r²SCAN gives Cs$_3$AlO$_3$ [P2$_1$/c, #14] a cell volume (Z = 4) of 662.8 Å³.
LAK predicts that Ir2RhAl3 [P-3m1] has a cell volume (Z = 1) of 81.32 Å³.
HSE predicts that CaSrF$_2$ [C2/m, #12] has a cell volume of 182.1 Å³ and a number of formula units Z of 2.
PET-OMat-S (machine-learned potential) gives corundum V2O3 [R-3c] (remark: doubtful: it relaxed to a cell whose proportions differ from the given one's by over 8%) a cell volume (hexagonal axes, 30 atoms) of 321.8 Å³.
PET-OMat-S (machine-learned potential) predicts that Zr$_6$CoIn$_2$ [P$\bar{6}$2m, #189] has a cell volume of 194.0 Å³ and a number of formula units Z of 1.
GGA-PBE gives HfAl$_2$Ge [I4/mmm, #139] a cell volume of 138.1 Å³ and a number of formula units Z of 2.
GGA-PBEsol gives Na$_5$CuSb$_2$ [R$\bar{3}$m, #166] a cell volume (hexagonal axes, 24 atoms) of 629.0 Å³ and a volume per atom of 26.21 Å³.
PET-OMAD-S (machine-learned potential) gives CsRbS [R$\bar{3}$m, #166] a cell volume (hexagonal axes) of 724.5 Å³ and a number of atoms in the cell of 18.
GGA-PBE gives Ga$_2$SnGeS$_6$ [Fdd2, #43] a cell volume of 4061 Å³, a number of formula units Z of 16 and a volume per atom of 25.38 Å³.
DFT-LDA gives MgTaRh2 [Fm-3m] a cell volume of 234.7 Å³ and a number of atoms in the cell of 16.
HSE gives Hf$_2$TaNbGe$_2$ [P$\bar{4}$m2, #115] a cell volume (6 atoms) of 109.3 Å³.
DFT-LDA gives ordered NiSe$_{0.5}$S$_{0.5}$ [P$\bar{6}$m2, #187] a cell volume (4 atoms) of 53.42 Å³.
DFT-LDA predicts that LiNbO$_3$ (LN) [R3m, #160] has a cell volume (hexagonal axes, 15 atoms) of 179.9 Å³.
r²SCAN predicts that K$_3$B$_6$O$_{10}$Br [R3m, #160] has a cell volume (hexagonal axes) of 784.8 Å³, a number of formula units Z of 3 and a volume per atom of 13.08 Å³.
GGA-PBEsol predicts that CuAlBr4 [I-4] has a cell volume (12 atoms) of 344.1 Å³ and a volume per atom of 28.68 Å³.
r²SCAN predicts that MgRh$_2$Sn [Fm$\bar{3}$m, #225] has a cell volume of 248.2 Å³ and a number of atoms in the cell of 16.